Calculated properties

Within r²SCAN, TaMoRu2Ni2Si6 (Cm) (+3% uniaxial strain along [001]) is found to have a largest Ru–ligand distance in the first coordination shell of 2.529 angstrom and an avg. transverse strain εT of -1.198 %.